Within HSE06+SOC, holes in PbSnTe2 in P4/mmm is found to have a highest power factor over relaxation time (300 K) of 42 ×10¹⁰ W/(m K² s), a highest power factor over relaxation time (600 K) of 90 ×10¹⁰ W/(m K² s) and a highest power factor over relaxation time (900 K) of 130 ×10¹⁰ W/(m K² s).
Within r2SCAN+SOC, conduction-band electrons in CaPo in Fm3̄m, No. 225 (remark: The undoped crystal's own electrons and holes change the coefficient by 10 μV/K or more up to 10¹⁸ per cm³ at 900 K, and the second set's often at heavier doping and lower temperature too. Those values hang on the gap, and on giving electrons and holes the same relaxation time. r2SCAN usually makes a gap too narrow. HSE06 gives these bands a gap of 1.21 eV) is found to have a highest power factor over relaxation time (300 K) of 11 ×10¹⁰ W/(m K² s), a highest power factor over relaxation time (600 K) of 29 ×10¹⁰ W/(m K² s) and a highest power factor over relaxation time (900 K) of 51 ×10¹⁰ W/(m K² s).
Conduction-band electrons in In₄BiAgS₈ in R3m, No. 160 was studied in HSE06+SOC, where its highest power factor over relaxation time (300 K) equals 1.8 ×10¹⁰ W/(m K² s), its highest power factor over relaxation time (600 K) equals 4.9 ×10¹⁰ W/(m K² s) and its highest power factor over relaxation time (900 K) equals 8.8 ×10¹⁰ W/(m K² s).
Within HSE06+SOC, hole carriers in YBaSe₂F in P4/mmm, No. 123 is found to have a highest power factor over relaxation time (300 K) of 9.1 ×10¹⁰ W/(m K² s), a highest power factor over relaxation time (600 K) of 30 ×10¹⁰ W/(m K² s) and a highest power factor over relaxation time (900 K) of 54 ×10¹⁰ W/(m K² s).
Within r2SCAN+SOC, hole carriers in Mg₃CaO₄ in Pmmm, No. 47 is found to have a highest power factor over relaxation time (with a coefficient of at least 100 microvolt per K, 300 K) of 13 ×10¹⁰ W/(m K² s).
Within HSE06+SOC, hole carriers in spinel Rh₂ZnO₄ is found to have a highest power factor over relaxation time (300 K) of 32 ×10¹⁰ W/(m K² s), a highest power factor over relaxation time (600 K) of 50 ×10¹⁰ W/(m K² s) and a highest power factor over relaxation time (900 K) of 50 ×10¹⁰ W/(m K² s).
Holes in C4H5AgN2 in P21/c was studied in r2SCAN+SOC, where its highest power factor over relaxation time (300 K) equals 9.4 ×10¹⁰ W/(m K² s), its highest power factor over relaxation time (600 K) equals 13 ×10¹⁰ W/(m K² s) and its highest power factor over relaxation time (900 K) equals 13 ×10¹⁰ W/(m K² s).
Conduction-band electrons in BaGe₆N₈ in Imm2, No. 44 was studied in r2SCAN+SOC, where its highest power factor over relaxation time (300 K) equals 13 ×10¹⁰ W/(m K² s), its highest power factor over relaxation time (600 K) equals 28 ×10¹⁰ W/(m K² s) and its highest power factor over relaxation time (900 K) equals 41 ×10¹⁰ W/(m K² s).